SCAN predicts that SrPbFeTaO6 (F-43m) (remark: not the ground state) has a largest spin moment on one atom of 4.158 μB.

r²SCAN+rVV10 predicts that C6H4N3Cl (P-1) has an elastic constant (C11) of 40.1 GPa, an elastic constant (C12) of 5.2 GPa, an elastic constant (C13) of 5.0 GPa, an elastic constant (C22) of 21.5 GPa, an elastic constant (C23) of 10.1 GPa and an elastic constant (C33) of 46.1 GPa.